Computed values

Calculations on orthorhombic ScNiAlSi (Cmc2_1, #36) with PBE yield a unit-cell volume of 239.2 Å³ and a number of formula units Z of 4.
Calculations on monoclinic CoAl7 (P2/m, #10) with PET-OMAD-S (machine-learned potential) yield a volume of the unit cell (Z = 1) of 118.3 Å³ and a volume per atom of 14.79 Å³.
With r²SCAN, we obtain for cubic YbPt3 (Pm-3m, #221) (remark: doubtful) a unit cell volume of 67.44 Å³ and a number of atoms in the cell of 4.
Calculations on LiTiSi2O6 pyroxene with r²SCAN yield a cell volume V of 425.2 Å³ and a number of atoms in the cell of 40.
With r²SCAN, we obtain for tetragonal Pd2AgHg (I4/mmm, #139) a unit cell volume of 267.7 Å³, a number of formula units Z of 4 and a volume per atom of 16.73 Å³.
Calculations on tetragonal BaBi2 (I4_1/amd, #141) with r²SCAN yield a unit cell volume of 439.7 Å³ and a number of formula units Z of 4.
Calculations on rhombohedral Th4Ge3S (R-3m, #166) with r2SCAN+rVV10 yield a unit cell volume (hexagonal axes) of 646.6 Å³ and a number of atoms in the cell of 24.
Calculations on cubic Pb4SeS3 (Pm-3m, #221) with LDA yield a cell volume V of 204.2 Å³, a number of formula units Z of 1 and a volume per atom of 25.53 Å³.
Calculations on tetragonal KLiS (P4/nmm, #129) with HSEsol yield a unit-cell volume of 125.3 Å³, a number of atoms in the cell of 6 and a volume per atom of 20.88 Å³.
Calculations on tetragonal TaSbSe5 (I4mm, #107) with PBE yield a volume of the unit cell of 666.0 Å³ and a number of atoms in the cell of 14.
Calculations on CsK3Ag2Bi2 (Pm) with PBE yield a unit cell volume of 315.8 Å³ and a number of atoms in the cell of 8.
With PBE, we obtain for Sc3Y2N5 (I4/mmm) a unit-cell volume of 258.1 Å³ and a number of atoms in the cell of 20.
With MEAM (force field), we obtain for hexagonal TiNi5 (P6_3/mmc, #194) a conventional cell volume of 289.3 Å³ and a number of formula units Z of 4.
Calculations on rhombohedral K2PdBr6 (R-3, #148) with r2SCAN+D3(BJ) yield a cell volume (hexagonal axes) of 792.2 Å³, a number of atoms in the cell of 27 and a volume per atom of 29.34 Å³.
With r2SCAN+U, we obtain for tetragonal Cu2SiO4 (I4_1/amd, #141) a volume of the unit cell (28 atoms) of 287.0 Å³.
Calculations on δ-CsPbI3 (Pnma, #62) with PBEsol yield a unit cell volume (20 atoms) of 876.2 Å³ and a volume per atom of 43.81 Å³.